We ran r2SCAN on Nb2V3B6 (Cmmm) and found that its niobium electric field gradient (Vzz) is -1.44 ×10²¹ V/m², its ηQ(Nb) is 0.49, its size of the Nb NMR quadrupolar coupling CQ is 11.1 MHz and its highest nuclear quadrupole resonance frequency of niobium is 1.82 MHz. We ran r2SCAN+rVV10 on K2Sb2Se5 (P-1) and found that its potassium electric field gradient (Vzz) is -1.46 ×10²¹ V/m², its ηQ(K) is 0.54, its size of the K NMR quadrupolar coupling CQ is 2.14 MHz, its highest nuclear quadrupole resonance frequency of potassium is 1.12 MHz, its antimony electric field gradient (Vzz) is -17.4 ×10²¹ V/m² and its ηQ(Sb) is 0.55. We ran r2SCAN+U on Mn2ScO6 (P-31m) and found that its manganese electric field gradient (Vzz) is 0.87 ×10²¹ V/m², its ηQ(Mn) is 0.00, its size of the Mn NMR quadrupolar coupling CQ is 6.91 MHz, its highest nuclear quadrupole resonance frequency of manganese is 2.07 MHz, its scandium electric field gradient (Vzz) is -0.98 ×10²¹ V/m² and its ηQ(Sc) is 0.00. When AgCuSn2Se4 (Fmm2) is calculated with r2SCAN+rVV10, the silver electric field gradient (Vzz) is -5.41 ×10²¹ V/m², the ηQ(Ag) is 0.51, the copper electric field gradient (Vzz) is -2.23 ×10²¹ V/m², the ηQ(Cu) is 0.79, the size of the Cu NMR quadrupolar coupling CQ is 11.9 MHz and the highest nuclear quadrupole resonance frequency of copper is 6.54 MHz. We ran r2SCAN on PtCrRhO6 (P-31c) and found that its oxygen electric field gradient (Vzz) is -9.96 ×10²¹ V/m², its ηQ(O) is 0.98, its size of the O NMR quadrupolar coupling CQ is 6.17 MHz and its highest nuclear quadrupole resonance frequency of oxygen is 1.64 MHz. We ran r2SCAN on ScZr2Zn (I4/mmm) and found that its scandium electric field gradient (Vzz) is 0.31 ×10²¹ V/m², its ηQ(Sc) is 0.00, its size of the Sc NMR quadrupolar coupling CQ is 1.65 MHz, its highest nuclear quadrupole resonance frequency of scandium is 0.355 MHz, its zinc electric field gradient (Vzz) is -2.23 ×10²¹ V/m² and its ηQ(Zn) is 0.00. When Ge3Te2Se (Pmmn) is calculated with r2SCAN+rVV10, the tellurium electric field gradient (Vzz) is 3.45 ×10²¹ V/m², the ηQ(Te) is 0.31, the selenium electric field gradient (Vzz) is -2.64 ×10²¹ V/m² and the ηQ(Se) is 0.12. When CrMnRu2 (Amm2) is calculated with r2SCAN, the chromium electric field gradient (Vzz) is 1.64 ×10²¹ V/m², the ηQ(Cr) is 0.15, the size of the Cr NMR quadrupolar coupling CQ is 5.96 MHz, the highest nuclear quadrupole resonance frequency of chromium is 2.99 MHz, the manganese electric field gradient (Vzz) is 2.99 ×10²¹ V/m² and the ηQ(Mn) is 0.03.